Calculated properties

TbInP2O8 (I-4m2, #119) by r²SCAN => unit cell volume (Z = 2) 278.2 Å³
Ru2PtCoAl2 (P4mm) by GGA-PBE => unit cell volume 81.08 Å³, number of formula units Z 1
rock-salt SrO by GGA-PBE => unit cell volume 140.1 Å³, number of formula units Z 4, volume per atom 17.52 Å³
triclinic MoMgSr2O6 by AM05 => cell volume V (Z = 1) 122.7 Å³, volume per atom 12.27 Å³
Zn2Ru3Si (P2/m, #10) by r²SCAN => unit cell volume 78.23 Å³, number of atoms in the cell 6
Mg2Ir6B (Fm-3m) by GGA-PBEsol => volume of the conventional unit cell (36 atoms) 497.5 Å³
Ta2C (P63mc, #186) by r²SCAN => volume of the unit cell (18 atoms) 248.8 Å³
GaRu2La2 (C2/c, #15) by TM => unit cell volume 429.5 Å³, number of atoms in the cell 20
BiSbSe3 (P21/m) by CAM-B3LYP => volume of the conventional unit cell (Z = 2) 343.2 Å³, volume per atom 34.32 Å³
Al5GaAs2P4 (Pm, #6) by GFN1-xTB (tight binding) => conventional cell volume 259.1 Å³, number of formula units Z 1
InSc5N6 (C2/m, #12) by PET-OMAD-S (machine-learned potential) => cell volume (Z = 2) 273.0 Å³, volume per atom 11.37 Å³
InV3 (P4/mmm, #123) by r²SCAN+rVV10 => cell volume 60.00 Å³, number of atoms in the cell 4